DFT results

1. Ta3W2Ti (P3m1): PET-MAD-S 1.6 (machine-learned potential) unit cell volume 102.1 Å³, number of atoms in the cell 6